First-principles data

Formula & Space group & Case & Method & Remark & Result \\
\hline
2H-tungsten diselenide & - & P_Se-Nb_W associate & HSE06 & shallow levels aren't counted & highest stable q 0 e; lowest stable net charge -2 e \\
β-silicon nitride & - & H_i-Ti_Si associate & HSE06 & shallow levels aren't counted & highest stable q 1 e \\
alpha-alumina & R-3c & Zr_Al-Hf_Al associate & HSE06 & shallow levels aren't counted & highest stable q 2 e \\
h-BN & P63/mmc & Be on B's site next to a vacancy of B & HSE06 & Be_B–v_B(0) can rearrange into a lower defect; Be_B–v_B(0) has rearranged away from the named sites; Be_B–v_B can rearrange into a lower defect; shallow levels aren't counted & highest stable q 0 e \\